Y3Ru2Hg in No. 123 by r2SCAN => permittivity at 633 nm (ε1) -0.74, permittivity at 633 nm (ε2) 15
MgAl7 in No. 225 by r2SCAN => permittivity at 633 nm (ε1) -54, permittivity at 633 nm (ε2) 44